1. calcium rhenium oxide (Ca<sub>2</sub>ReO<sub>4</sub>) [Pbca]: HSE06 unit cell volume 361.5 Å³, number of formula units Z 4
2. strontium copper oxide (SrCu<sub>6</sub>O<sub>8</sub>) [Fm-3m]: r2SCAN unit cell volume 799.2 Å³, number of formula units Z 4
3. lithium barium ruthenium oxide (Li<sub>2</sub>Ba<sub>2</sub>RuO<sub>6</sub>) [C2/m]: r2SCAN unit cell volume 279.8 Å³, number of formula units Z 2, volume per atom 12.72 Å³
4. RbKSi<sub>6</sub>As<sub>6</sub> [Pmc2<sub>1</sub>]: r²SCAN+rVV10 unit cell volume 713.4 Å³, number of atoms in the cell 28, volume per atom 25.48 Å³
5. cesium actinium fluoride (CsAc<sub>2</sub>F<sub>7</sub>) [Cmmm]: HSE06 unit cell volume 472.3 Å³, number of formula units Z 2
6. niobium boride (Nb<sub>4</sub>B) [Pmc2<sub>1</sub>]: r2SCAN unit cell volume 1229 Å³, number of formula units Z 16
7. WMoS4 [Pmma]: PBE+D3(BJ) unit cell volume (12 atoms) 208.2 Å³, volume per atom 17.35 Å³
8. Mo<sub>2</sub>S<sub>3</sub>Se [P3m1]: optB88-vdW unit cell volume 113.6 Å³, number of formula units Z 1